DFT results

Within GGA-PBEsol, IrCuAl (Pmmm) is found to have a volume of the conventional unit cell of 142.0 Å³ and a number of atoms in the cell of 9.

Ta3In (Pm-3n) was studied in HSE06 hybrid DFT, where its volume of the conventional unit cell (8 atoms) equals 148.1 Å³.

cobalt monoaluminide (CoAl) (P3m1) was studied in GGA-PBEsol, where its volume of the conventional unit cell (6 atoms) equals 73.88 Å³.

Pd2SeS3 (P-3m1) was studied in r2SCAN+D3(BJ), where its volume of the conventional unit cell equals 215.7 Å³, its number of atoms in the cell equals 12 and its volume per atom equals 17.97 Å³.